With r2SCAN+rVV10, we obtain for La6As5Te (C2/m) an Im ε_inter at ħω = 0.5 eV of 0.38, an Im ε_inter at ħω = 0.75 eV of 0.10, an Im ε_inter at ħω = 1 eV of 0.05, an Im ε_inter at ħω = 1.25 eV of 0.19, an Im ε_inter at ħω = 1.5 eV of 2.9 and an Im ε_inter at ħω = 2 eV of 8.1. With DFT-r2SCAN, we obtain for MnRhZnGa (F-43m) an Im ε_inter at ħω = 3 eV of 8.6 and an Im ε_inter at ħω = 5 eV of 9.3. Calculations on PdCuAg (Cmcm) with DFT-r2SCAN yield an Im ε_inter at ħω = 3 eV of 9.8 and an Im ε_inter at ħω = 5 eV of 4.7. Calculations on Mg2RhAu6 (C2/m) with DFT-r2SCAN yield an Im ε_inter at ħω = 0.5 eV of 56, an Im ε_inter at ħω = 0.75 eV of 41, an Im ε_inter at ħω = 1 eV of 30, an Im ε_inter at ħω = 1.25 eV of 26, an Im ε_inter at ħω = 1.5 eV of 21 and an Im ε_inter at ħω = 2 eV of 19. With DFT-r2SCAN, we obtain for Zr6ZnBi (Pm-3) an Im ε_inter at ħω = 0.5 eV of 101, an Im ε_inter at ħω = 0.75 eV of 61, an Im ε_inter at ħω = 1 eV of 58, an Im ε_inter at ħω = 1.25 eV of 39, an Im ε_inter at ħω = 1.5 eV of 29 and an Im ε_inter at ħω = 2 eV of 21. With DFT-r2SCAN, we obtain for WFe2 Laves phase an Im ε_inter at ħω = 3 eV of 22 and an Im ε_inter at ħω = 5 eV of 14. With DFT-r2SCAN, we obtain for Co3Be2Ge (P-3m1) an Im ε_inter at ħω = 0.5 eV of 20, an Im ε_inter at ħω = 0.75 eV of 17, an Im ε_inter at ħω = 1 eV of 19, an Im ε_inter at ħω = 1.25 eV of 20, an Im ε_inter at ħω = 1.5 eV of 21 and an Im ε_inter at ħω = 2 eV of 20. Calculations on SrAg8Al4 (I4/mmm) with DFT-r2SCAN yield an Im ε_inter at ħω = 3 eV of 8.1 and an Im ε_inter at ħω = 5 eV of 4.9. Calculations on LaCu2Sn (Pmmn) with DFT-r2SCAN yield an Im ε_inter at ħω = 0.5 eV of 31, an Im ε_inter at ħω = 0.75 eV of 34, an Im ε_inter at ħω = 1 eV of 34, an Im ε_inter at ħω = 1.25 eV of 31, an Im ε_inter at ħω = 1.5 eV of 21 and an Im ε_inter at ħω = 2 eV of 14. Calculations on Rh6IrZn (C2/m) with DFT-r2SCAN yield an Im ε_inter at ħω = 0.5 eV of 238, an Im ε_inter at ħω = 0.75 eV of 160, an Im ε_inter at ħω = 1 eV of 123, an Im ε_inter at ħω = 1.25 eV of 88, an Im ε_inter at ħω = 1.5 eV of 64 and an Im ε_inter at ħω = 2 eV of 32. Calculations on Y5As4Se (Immm) with DFT-r2SCAN yield an Im ε_inter at ħω = 0.5 eV of 5.1, an Im ε_inter at ħω = 0.75 eV of 1.1, an Im ε_inter at ħω = 1 eV of 0.51, an Im ε_inter at ħω = 1.25 eV of 0.36, an Im ε_inter at ħω = 1.5 eV of 0.83 and an Im ε_inter at ħω = 2 eV of 5.8. With DFT-r2SCAN, we obtain for La3Au3Zn8 (C2/m) an Im ε_inter at ħω = 0.5 eV of 94, an Im ε_inter at ħω = 0.75 eV of 60, an Im ε_inter at ħω = 1 eV of 46, an Im ε_inter at ħω = 1.25 eV of 34, an Im ε_inter at ħω = 1.5 eV of 27 and an Im ε_inter at ħω = 2 eV of 21.